First-principles data

Compound & Space group & Case & Theory & Remark & Result \\
\hline
Cu3Cr4Ti2Se12 & C2/c, #15 & - & r2SCAN & - & energy above hull (E_hull) 0.0 meV atom⁻¹; E_coh 3.97 eV atom⁻¹; electronic DOS g(EF) 0.24 per eV per atom; unrenormalised electronic heat capacity coefficient 12.0 mJ/(mol K²); density 5.61 g/cm³ \\
La4Bi2SeS & Imma, #74 & - & r2SCAN+rVV10 & - & energy above hull (E_hull) 44 meV atom⁻¹; E_coh 5.27 eV atom⁻¹; electronic DOS g(EF) 0.36 per eV per atom; unrenormalised electronic heat capacity coefficient 6.80 mJ/(mol K²); density 7.19 g/cm³; E_form (SOC) -1.789 eV atom⁻¹ \\
Cr4Rh4Ir5 & I4/m, #87 & - & r2SCAN & - & energy above hull (E_hull) 20 meV atom⁻¹; E_coh 5.68 eV atom⁻¹; electronic DOS g(EF) 0.71 per eV per atom; unrenormalised electronic heat capacity coefficient 21.8 mJ/(mol K²); density 14.74 g/cm³; E_form (SOC) -0.192 eV atom⁻¹ \\
IrRu & R-3m & - & PBEsol+DMFT & - & Sommerfeld coefficient 4.878 mJ/(mol K²) \\
amorphous Ge48Te34Se18 & - & - & r2SCAN+rVV10 & a learned potential made the glass & vibrational entropy at 300 K 5.26 k_B per atom; vibrational zero-point energy 22.7 meV atom⁻¹ \\
TaMoAs2 & Imm2 & +2% biaxial strain in the (100) plane & PBEsol+DMFT & - & Sommerfeld coefficient 3.764 mJ/(mol K²) \\
Ta4AlC3 & P63/mmc & - & PBEsol+DMFT at 600 K with a fixed double counting & - & share of the density of states projected onto magnetic ions at the poorer gap edge in dynamical mean-field theory (0 if there is no gap or a wide band sets it) 0.00 %; electronic heat capacity coefficient by DMFT 7.04 mJ/(mol K²) \\
Fe4Al & I4/m, #87 & - & r2SCAN+DMFT at 600 K with a fixed double counting & - & share of the density of states projected onto magnetic ions at the poorer gap edge in dynamical mean-field theory (0 if there is no gap or a wide band sets it) 0.00 %; electronic heat capacity coefficient by DMFT 90.0 mJ/(mol K²) \\